First-principles data

orthorhombic Hg1 Sb1 Te3 Tl1 in Cmc21 was studied in G0W0 with the Wannier-Mott model (from r2SCAN) (remark: with the binding by the Wannier-Mott model), where its energy of the lowest direct exciton by G0W0 and the Bethe-Salpeter equation equals 0.91 eV.
triclinic Ba1 F2 Mo1 O3 in P-1 was studied in G0W0 with the Bethe-Salpeter equation (from r2SCAN), where its energy of the lowest direct exciton by G0W0 and the Bethe-Salpeter equation equals 3.98 eV and its theoretical binding energy of the exciton that the optical gap counts equals 3.00 eV.